crystal & space group & theory & result \\
\hline
TeSe₅ & #5 & r2SCAN+rVV10 & stiffness coefficient c44 25.1 GPa; stiffness coefficient c55 23.8 GPa; stiffness coefficient c66 8.8 GPa; stiffness coefficient c15 7.6 GPa; stiffness coefficient c25 -8.6 GPa; stiffness coefficient c35 1.0 GPa \\
MoO₃ & #7 & r²SCAN & stiffness coefficient c46 -6.0 GPa \\
BaNb(PO₄)₂ & #12 & r²SCAN & stiffness coefficient c44 44.2 GPa; stiffness coefficient c55 34.3 GPa; stiffness coefficient c66 36.8 GPa; stiffness coefficient c15 -14.2 GPa; stiffness coefficient c25 -18.8 GPa; stiffness coefficient c35 -7.3 GPa \\
BaZnGa2Si & Imm2 & r²SCAN & stiffness coefficient c44 51.2 GPa; stiffness coefficient c55 55.1 GPa; stiffness coefficient c66 43.8 GPa \\